First-principles data

K2NaAlH2F4 (I4/mmm, no. 139) / the Bethe-Salpeter equation (on r2SCAN's bands) / BSE-calculated electron–hole binding energy of the lowest-lying spin-singlet exciton: 1.613 eV / energy of the first bright exciton relative to the lowest singlet exciton: 0.000 meV / energy of the first non-dark singlet exciton relative to the lowest singlet: 0.000 meV / first bright exciton's total oscillator strength: 6.07 per nm³ / lowest bright exciton oscillator strength for optimally polarised light: 18.2 per nm³ / exciton singlet–triplet splitting: 1081.1 meV
Sr3FeRhO6 (R-3c, no. 167) / r2SCAN+U and HSE06 / ion-clamped dielectric constant: 4.50 / phonon contribution to the static permittivity: 9.56 / refractive index (RI): 2.12 / optical birefringence: 0.345 / normal-incidence reflectance below the band gap: 0.129 / optical polarizability: 18.8 Å³ per formula unit
C10H20F2N2O2Si2 (P21/c) / r2SCAN+rVV10 / EFG tensor eigenvalue Vzz for N: -8.16 ×10²¹ V/m² / N quadrupolar asymmetry parameter ηQ: 0.13 / magnitude of the N quadrupole coupling constant: 4.03 MHz / highest N NQR frequency: 3.16 MHz / EFG tensor eigenvalue Vzz for Si: 8.43 ×10²¹ V/m² / Si quadrupolar asymmetry parameter ηQ: 0.28
hexagonal gadolinium(III) oxide (P-3m1, no. 164) / WC / total magnetic moment per atom: 2.80 Bohr magnetons per atom
V2MoRh9 (R3m, no. 160) / r²SCAN / ε1 at 633 nm: -5.9 / imaginary relative permittivity (2nk) at 633 nm: 67
Hg2ZnS3 (P3m1, no. 156) / r²SCAN / maximum longitudinal piezoelectric modulus e: 0.56 C/m2 / longitudinal piezoelectric d constant maximised over direction: 10.8 pC/N / largest shear piezoelectric modulus d: 18.6 pC/N / hydrostatic piezoelectric strain coefficient (magnitude): 1.6 pC/N / maximum g33 over all directions: 66.2 mV m/N / square of the maximum thickness-mode electromechanical coupling factor: 2.1 %
RhNi4 (I4/mmm, no. 139), -1% biaxial strain in the (001) plane / PBEsol+DMFT / max. long-lived d moment (PM state): 0.321 μ_B / largest unscreened (instantaneous) d-shell local moment: 1.269 μ_B / quasiparticle mass enhancement: 2.033
PdAuZn2 (P4/mmm, no. 123) / r²SCAN / mean atoms-in-molecules (AIM) charge on Pd: -0.41 e / mean atoms-in-molecules (AIM) charge on Au: -0.67 e / mean atoms-in-molecules (AIM) charge on Zn: 0.54 e
LaCoPtSi2 (P4/nmm, no. 129), no spin / HSE / average DOS within approximately ±0.2 eV of the Fermi level: 0.298 states/eV per atom
Ru5CuAl6 (Immm, no. 71) / r2SCAN with the coupling to phonons / Sommerfeld constant from r2SCAN with any spin-orbit coupling correction included: 12.53 mJ/(mol K²)
ScSnO2 (R-3m, no. 166) / r²SCAN / imaginary part of the dielectric constant due to interband transitions at 3 eV: 0.90 / imaginary part of the dielectric constant due to interband transitions at 5 eV: 3.7
MgAl10O16 (R3m, no. 160) / Boltzmann equation in r2SCAN / fraction of the phonon thermal conductivity carried by interband tunneling at 300 K (r2SCAN BTE): 6.02 % / κL anisotropy (max/min) at 300 K from the r²SCAN phonon BTE: 1.03 / κ_lat along the lowest-conductivity axis (T = 300 K, BTE, r²SCAN): 25.18 W/mK / mean relative phonon linewidth at 300 K (r2SCAN): 0.8 % / lattice thermal conductivity (κxx + κyy + κzz)/3 at 300 K (r2SCAN, BTE): 25.75 W/mK